DFT results

ZrMoGe in Pnma, orthorhombic by r2SCAN meta-GGA -> phonon free energy F$_{ph}$(50 K) 35 meV atom⁻¹, phonon free energy F$_{ph}$(100 K) 33 meV atom⁻¹, phonon free energy F$_{ph}$(200 K) 18 meV atom⁻¹, phonon free energy F$_{ph}$(298 K) -7 meV atom⁻¹, phonon free energy F$_{ph}$(600 K) -128 meV atom⁻¹, phonon free energy F$_{ph}$(1000 K) -347 meV atom⁻¹
C$_5$H$_5$Cs in Pnma, orthorhombic by r2SCAN+rVV10 -> phonon free energy F$_{ph}$(50 K) 202 meV atom⁻¹, phonon free energy F$_{ph}$(100 K) 200 meV atom⁻¹, phonon free energy F$_{ph}$(200 K) 192 meV atom⁻¹, phonon free energy F$_{ph}$(298 K) 180 meV atom⁻¹, phonon free energy F$_{ph}$(600 K) 123 meV atom⁻¹, phonon free energy F$_{ph}$(1000 K) 10 meV atom⁻¹
braunite (Mn$_7$SiO$_{12}$) by r2SCAN+U -> phonon free energy F$_{ph}$(50 K) 72 meV atom⁻¹, phonon free energy F$_{ph}$(100 K) 71 meV atom⁻¹, phonon free energy F$_{ph}$(200 K) 64 meV atom⁻¹, phonon free energy F$_{ph}$(298 K) 50 meV atom⁻¹, phonon free energy F$_{ph}$(600 K) -28 meV atom⁻¹, phonon free energy F$_{ph}$(1000 K) -187 meV atom⁻¹
Ba$_2$CoNbO$_6$ in I4/mmm, tetragonal by r2SCAN+U -> phonon free energy F$_{ph}$(50 K) 55 meV atom⁻¹, phonon free energy F$_{ph}$(100 K) 53 meV atom⁻¹, phonon free energy F$_{ph}$(200 K) 42 meV atom⁻¹, phonon free energy F$_{ph}$(298 K) 22 meV atom⁻¹, phonon free energy F$_{ph}$(600 K) -76 meV atom⁻¹, phonon free energy F$_{ph}$(1000 K) -264 meV atom⁻¹